Computed values

Calculations on an indium dopant on a hafnium site paired with a lutetium dopant on a hafnium site in monoclinic HfO₂ with hybrid DFT (HSE06) (remark: the host may rearrange around In_Hf–Lu_Hf(0)) yield a magnetic moment (q = 0) of 0 μ_B.

Calculations on a boron dopant on a silicon site in zincblende Si₀.₅Ge₀.₅ (an ordered alloy) with hybrid DFT (HSE06) (remark: B_Si(-1) can rearrange into a lower defect) yield a magnetic moment (q = -1) of 0 μ_B.

With hybrid DFT (HSE06), we obtain for a lanthanum dopant on a zirconium site paired with a strontium dopant on a hafnium site in ordered Hf₀.₅Zr₀.₅O₂ (space group Pc) (an ordered alloy) (remark: the host may rearrange around La_Zr–Sr_Hf(+1)) a magnetic moment (q = +1) of 2 μ_B.

With hybrid DFT (HSE06), we obtain for a sulfur dopant on a carbon site paired with a scandium dopant on a silicon site in 4H-SiC a magnetic moment (q = +1) of 0 μ_B.

With hybrid DFT (HSE06), we obtain for interstitial H in diamond-cubic Ge (space group Fd-3m) a magnetic moment (q = +1) of 0 μ_B and a magnetic moment (q = -1) of 0 μ_B.

With hybrid DFT (HSE06), we obtain for a tungsten dopant on an indium site in InGaZnO₄ (space group P2/m) (an ordered alloy) (remark: W_In(+3) may not be converged) a magnetic moment (q = +3) of 0 μ_B.

Calculations on a sulfur dopant on a nitrogen site paired with a nitrogen self-interstitial in wurtzite GaN (space group P6₃mc) with hybrid DFT (HSE06) yield a magnetic moment (q = +1) of 1 μ_B and a magnetic moment (q = 0) of 0 μ_B.

With hybrid DFT (HSE06), we obtain for Ga on Si's site in diamond cubic Si (space group Fd-3m) a magnetic moment (q = -1) of 0 μ_B.

Calculations on a zinc-site vacancy paired with the hydrogen interstitial in zincblende ZnS with hybrid DFT (HSE06) yield a magnetic moment (q = -1) of 0 μ_B.

With hybrid DFT (HSE06), we obtain for a fluorine dopant on an oxygen site paired with a germanium-site vacancy in hexagonal GeO₂ (remark: F_O–v_Ge(+1) can rearrange into a lower defect; F_O–v_Ge can rearrange into a lower defect) a magnetic moment (q = +1) of 0 μ_B.

Calculations on an oxygen dopant on a nitrogen site paired with an oxygen dopant on a nitrogen site in β-Si₃N₄ with hybrid DFT (HSE06) yield a magnetic moment (q = +2) of 0 μ_B and a magnetic moment (q = 0) of 0 μ_B.

With hybrid DFT (HSE06), we obtain for a lanthanum dopant on a calcium site paired with a lanthanum dopant on a calcium site in fluorite CaF₂ (remark: the host may rearrange around La_Ca–La_Ca(-1)) a magnetic moment (q = -1) of 1 μ_B.

With hybrid DFT (HSE06), we obtain for a carbon dopant on an aluminum site paired with a calcium dopant on an aluminum site in sapphire (Al₂O₃) (remark: C_Al–Ca_Al(-4) has rearranged away from the named sites; the host may rearrange around C_Al–Ca_Al(-4); C_Al–Ca_Al(-4) may not be converged) a magnetic moment (q = -4) of 0 μ_B.

With hybrid DFT (HSE06), we obtain for a chlorine dopant on an oxygen site paired with a magnesium dopant on a zirconium site in m-ZrO₂ a magnetic moment (q = +3) of 0 μ_B, a magnetic moment (q = -1) of 0 μ_B and a magnetic moment (q = -2) of 1 μ_B.

With hybrid DFT (HSE06), we obtain for an indium dopant on a gallium site paired with a zinc dopant on a gallium site in β-Ga₂O₃ a magnetic moment (q = +1) of 2 μ_B, a magnetic moment (q = 0) of 1 μ_B and a magnetic moment (q = -1) of 0 μ_B.

Calculations on a zinc dopant on a gallium site paired with a gallium-site vacancy in zincblende GaSb with hybrid DFT (HSE06) (remark: another spin is within 0.1 eV) yield a magnetic moment (q = -2) of 0 μ_B.

Calculations on an arsenic-site vacancy paired with the hydrogen interstitial in cubic BAs (space group F4̄3m) with hybrid DFT (HSE06) (remark: v_As–H_i(-1) can rearrange into a lower defect; v_As–H_i can rearrange into a lower defect) yield a magnetic moment (q = -1) of 1 μ_B.

With hybrid DFT (HSE06), we obtain for a fluorine dopant on an oxygen site paired with a nitrogen dopant on an oxygen site in rutile SnO₂ (space group P4₂/mnm) (remark: F_O–N_O(+5) may not be converged; the host may rearrange around F_O–N_O(+5)) a magnetic moment (q = +5) of 1 μ_B.

With hybrid DFT (HSE06), we obtain for a lanthanum dopant on a zirconium site paired with an oxygen-site vacancy in ZrSiO₄ (space group I4₁/amd) a magnetic moment (q = +2) of 1 μ_B, a magnetic moment (q = +1) of 0 μ_B, a magnetic moment (q = -1) of 0 μ_B and a magnetic moment (q = -2) of 1 μ_B.

With hybrid DFT (HSE06), we obtain for a boron dopant on a silicon site paired with a carbon dopant on a silicon site in low quartz (SiO₂) (remark: the host may rearrange around B_Si–C_Si(+1)) a magnetic moment (q = +1) of 2 μ_B.

Calculations on a sulfur dopant on an oxygen site paired with a zinc-site vacancy in wurtzite ZnO (space group P6₃mc) with hybrid DFT (HSE06) (remark: S_O–v_Zn(+4) can rearrange into a lower defect; S_O–v_Zn(+4) may not be converged; S_O–v_Zn can rearrange into a lower defect) yield a magnetic moment (q = +4) of 0 μ_B.

Calculations on In vacancy in CuAu-I ordered InGaAs2 (space group P-4m2) (an ordered alloy) with hybrid DFT (HSE06) (remark: v_In can rearrange into a lower defect) yield a magnetic moment (q = 0) of 1 μ_B, a magnetic moment (q = -1) of 2 μ_B and a magnetic moment (q = -2) of 1 μ_B.

Calculations on an oxygen dopant on a sulfur site paired with a rhenium dopant on a tungsten site in tungstenite (WS₂) (space group P6₃/mmc) with hybrid DFT (HSE06) yield a magnetic moment (q = +1) of 0 μ_B and a magnetic moment (q = 0) of 1 μ_B.

With hybrid DFT (HSE06), we obtain for a titanium-site vacancy in anatase TiO₂ (space group I4₁/amd) (remark: the host may rearrange around v_Ti(0)) a magnetic moment (q = 0) of 2 μ_B.

With hybrid DFT (HSE06), we obtain for a chlorine dopant on a selenium site paired with a selenium-site vacancy in 2H-WSe₂ a magnetic moment (q = +1) of 0 μ_B, a magnetic moment (q = 0) of 1 μ_B and a magnetic moment (q = -1) of 0 μ_B.

Calculations on a phosphorus dopant on a silicon site paired with a silicon-site vacancy in HfSiO₄ (space group I4₁/amd) with hybrid DFT (HSE06) (remark: P_Si–v_Si(+1) can rearrange into a lower defect; P_Si–v_Si can rearrange into a lower defect) yield a magnetic moment (q = +1) of 2 μ_B.

Calculations on a zinc dopant on an indium site paired with a zirconium dopant on an indium site in cubic In₂O₃ with hybrid DFT (HSE06) yield a magnetic moment (q = +2) of 2 μ_B, a magnetic moment (q = +1) of 1 μ_B and a magnetic moment (q = 0) of 0 μ_B.

With hybrid DFT (HSE06), we obtain for a cadmium dopant on an indium site paired with a magnesium dopant on an indium site in ZB InP a magnetic moment (q = -1) of 1 μ_B and a magnetic moment (q = -2) of 0 μ_B.

Calculations on substitutional germanium paired with the hydrogen interstitial in cubic diamond (C) with hybrid DFT (HSE06) (remark: Ge_C–H_i(0) is lower with its parts further apart) yield a magnetic moment (q = 0) of 1 μ_B.